Calculated properties

Compound  Symmetry  Method  Result
Na2PbOsO6  C2/m  r2SCAN  computed min. direct gap 0.27 eV; computed E_g^SOC 0.00 eV
CsEuHgTe3  Cmcm  r²SCAN+rVV10  main component V_zz of the EFG tensor at Cs 2.80 ×10²¹ V/m²; asymmetry parameter η of the Cs EFG tensor 0.13; magnitude of e²qQ/h at the Cs site 0.232 MHz; highest pure quadrupole resonance frequency of cesium 0.050 MHz; asymmetry parameter η of the Eu EFG tensor 0.91